DFT results

1. MgPt6Ag (#225): LDA cell volume (Z = 4) 477.3 Å³
2. ZrTiH4 (#123): r2SCAN volume of the conventional unit cell (6 atoms) 48.96 Å³
3. Zr2VS4Se2 (#156): rev-vdW-DF2 unit-cell volume 198.9 Å³, number of formula units Z 1, volume per atom 22.10 Å³
4. In2AsP (#123): LDA cell volume V 84.07 Å³, number of atoms in the cell 4
5. Au2InO4 (#88): MACE-MPA-0 (machine-learned potential) volume of the unit cell 361.4 Å³, number of atoms in the cell 28, volume per atom 12.91 Å³
6. ZrTi2Co6Sn3 (Immm): r2SCAN cell volume 345.4 Å³, number of formula units Z 2, volume per atom 14.39 Å³
7. AgInGeSe4 (#82): PET-OMat-S (machine-learned potential) cell volume 387.1 Å³, number of formula units Z 2
8. Ga4TeSe2S (#6): HSE06+D3(BJ) volume of the unit cell 195.2 Å³, number of formula units Z 1
9. FeCoPtNi5 (#25): PBEsol unit-cell volume (8 atoms) 89.24 Å³
10. Sc3InAlN5 (#107): PBEsol unit cell volume (20 atoms) 220.6 Å³, volume per atom 11.03 Å³
11. LaYBi (#129): r2SCAN volume of the conventional unit cell 197.3 Å³, number of atoms in the cell 6, volume per atom 32.88 Å³
12. marcasite-type RuP2: HSE06 conventional cell volume (Z = 2) 85.62 Å³
13. SbAlPAs (#25): PW91 volume of the unit cell 90.94 Å³, number of atoms in the cell 4, volume per atom 22.74 Å³
14. SrIr3Ga2 (#191): r2SCAN volume of the conventional unit cell 106.2 Å³, number of formula units Z 1
15. Zr2Ta2NbRu (#12): PBEsol volume of the unit cell (Z = 2) 225.4 Å³
16. antiperovskite Fe3NiN: LDA (remark: doubtful) volume of the unit cell 48.25 Å³, number of formula units Z 1
17. Ga2AlAsSb2 (#44): revPBE unit cell volume (Z = 2) 347.1 Å³, volume per atom 28.92 Å³
18. Ta2MoPd (P4/mmm): PBEsol cell volume (4 atoms) 65.15 Å³
19. MgZrRh (Pnma): r2SCAN unit cell volume 217.8 Å³, number of atoms in the cell 12
20. Ga2AlBP4 (#38): LDA conventional cell volume 283.7 Å³, number of atoms in the cell 16
21. Au2PtSn (#225): SevenNet-0 (machine-learned potential) unit cell volume 301.8 Å³, number of atoms in the cell 16, volume per atom 18.86 Å³
22. AlSi3 (Pmma): r2SCAN cell volume 615.0 Å³, number of formula units Z 8
23. LaZn9Ga3 (#12): r2SCAN unit-cell volume 428.7 Å³, number of formula units Z 2, volume per atom 16.49 Å³
24. Al2O3 (Pbcn): MACE-MPA-0 (machine-learned potential) unit cell volume (Z = 4) 170.7 Å³